DFT results

compound; space group; theory; result
Ga2Ti2O7; P21/c; r2SCAN; "electron effective mass me* along the b direction 3.2 m_e; effective electron mass at 11° to the a* axis 3.2 m_e; electron effective mass along a direction 11° from [001] 12 m_e"
C34H20; C2; r2SCAN+rVV10; "electron effective mass along a direction 9° from [10−1] 3.9 m_e; electron effective mass along a direction 19° from [101] 6.3 m_e"
Cs3Cr2O8H; C2/m; r2SCAN; "electron effective mass along a direction 14° from [001] 2.5 m_e; electron effective mass me* along the b direction 5.1 m_e; effective electron mass at 14° to the a* axis 8.7 m_e"
Ga2Al2GeO8; C2/m; r2SCAN; "electron effective mass me* along the b direction 0.34 m_e; electron effective mass at 15° from c* 0.36 m_e; electron effective mass at 15° from the a axis 0.41 m_e"
Rb2ScInTe4; I-42m; r2SCAN+rVV10; "in-plane electron effective mass m*ab 14 m_e; effective electron mass in the c direction 1.1 m_e"
LaNiB3O7; Cmme; r2SCAN+U; "effective electron mass in the c direction 4.0 m_e; electron m* (∥ a) 9.8 m_e; electron effective mass me* along the b direction 18 m_e"
Rb2ZnGe2O6; C2221; r2SCAN; "effective electron mass in the c direction 0.39 m_e; electron effective mass me* along the b direction 0.41 m_e; electron m* (∥ a) 0.42 m_e"
BaCrOsO6; P312; r2SCAN; in-plane electron effective mass m*ab 0.64 m_e
K2PaBr2Cl4; I4/mmm; r2SCAN+rVV10; "in-plane electron effective mass m*ab 9.9 m_e; effective electron mass in the c direction 5.2 m_e"
CsSb(PO4)2; R-3; r2SCAN; "in-plane electron effective mass m*ab 0.98 m_e; effective electron mass in the c direction 1.9 m_e"
K2CaPaS4; P2/m; r2SCAN+rVV10; "electron effective mass along a direction 2° from [101] 2.5 m_e; electron effective mass me* along the b direction 3.5 m_e; electron effective mass along a direction 2° from [10−1] 12 m_e"
Y2CoPdO6; P21/c; r2SCAN+U; "electron effective mass me* along the b direction 2.3 m_e; me* (⊥ ab) 3.8 m_e; electron m* (∥ a) 12 m_e"